- TlScGeCl₆ in P312: r2SCAN+rVV10 theoretical minimum direct band gap with spin-orbit coupling 3.28 eV
- Ag₂SbBr₅ in Cm: r2SCAN+rVV10 theoretical minimum direct band gap with spin-orbit coupling 2.23 eV
- Na₂Tl₃GaI₆ in C2/m: r2SCAN+rVV10 theoretical minimum direct band gap with spin-orbit coupling 2.09 eV
- K₃NaZn₂Sn₂ in Pm: r2SCAN theoretical minimum direct band gap with spin-orbit coupling 0.64 eV
- Ca₂PbO₄ in Pbam: r2SCAN theoretical minimum direct band gap with spin-orbit coupling 2.21 eV
- Na₃La₂AcSe₆ in C2/m: r2SCAN+rVV10 theoretical minimum direct band gap with spin-orbit coupling 2.66 eV
- CaTaNbO₆ in P3̄1c: r2SCAN theoretical minimum direct band gap with spin-orbit coupling 4.31 eV
- TlMgSbTe3 in P21/m: r2SCAN+rVV10 theoretical minimum direct band gap with spin-orbit coupling 0.89 eV